DFT results

crystal & symmetry & functional & result \\
\hline
Sr₂MnCrO₆ & Fm3̄m, cubic & r2SCAN meta-GGA & Curie temp. 552 K; T_MFA 733 K; Curie–Weiss temperature -535 K; magnon bandwidth 258 meV \\
Tl₂SnVF₆ & Pmmn, orthorhombic & r2SCAN+U & Curie temp. 0.67 K; T_MFA 1.3 K; Curie–Weiss temperature 1.3 K; magnon bandwidth 0.45 meV \\
Ag₅CoF₈ & I4̄, tetragonal & r2SCAN+U & Curie temp. 20 K; T_MFA 29 K; Curie–Weiss temperature 14 K; magnon bandwidth 23 meV; stiffness constant D in the magnon dispersion E = Dq² 22 meV Å²; A_exch 0.19 pJ/m \\
La2Rh2O7 & Fd-3m & r2SCAN meta-GGA & Curie temp. 152 K; T_MFA 275 K; Curie–Weiss temperature 275 K; magnon bandwidth 200 meV \\
CaPd₃V₄O₁₂ & R3̄, rhombohedral & r2SCAN meta-GGA & Curie temp. 378 K; T_MFA 514 K; Curie–Weiss temperature 501 K; magnon bandwidth 525 meV \\
C-type vanadium(III) metaphosphate & Cc, monoclinic & r2SCAN+U & Curie temp. 3.3 K; T_MFA 5.9 K; Curie–Weiss temperature 5.5 K; magnon bandwidth 3.2 meV; stiffness constant D in the magnon dispersion E = Dq² 4.4 meV Å²; A_exch 0.02 pJ/m \\
Sr₄Rh₃O₁₀ & I4/mmm, tetragonal & r2SCAN meta-GGA & Curie temp. 315 K; T_MFA 649 K; Curie–Weiss temperature 618 K; magnon bandwidth 662 meV \\
MoCrNi₂ & P4/mmm, tetragonal & r2SCAN meta-GGA & Curie temp. 1420 K; T_MFA 1670 K; Curie–Weiss temperature 1670 K; magnon bandwidth 775 meV \\